At the DFT (PBE) level, TiCrCN (R3m, No. 160) (remark: another spin order may be lower) shows a total spin moment per formula unit of 1.70 μB. At the DFT (PBEsol) level, CuCoBr2I2 (P1) shows a total spin moment per formula unit of 0.00 μB. According to r2SCAN+rVV10, rocksalt HfC has a total spin moment per formula unit of 0.00 μB. At the HSE12s level, Ga2Mn5Ge (I-4m2, No. 119) (remark: not the ground state) shows a total spin moment per formula unit of 0.00 μB. According to DFT (r2SCAN), Ni7Mn (R-3m, No. 166) (remark: another spin order may be lower) has a total spin moment per formula unit of 4.16 μB. According to DFT (LDA), Mn6MgGe6 (P6/mmm, No. 191) (remark: other calculations of this phase find no net moment) has a total spin moment per formula unit of 11.10 μB. At the DFT (r2SCAN) level, NaBiW2O8 (I-4) shows a total spin moment per formula unit of 0.00 μB. At the DFT (r2SCAN) level, Li5V3O8 (C2) shows a total spin moment per formula unit of 0.00 μB.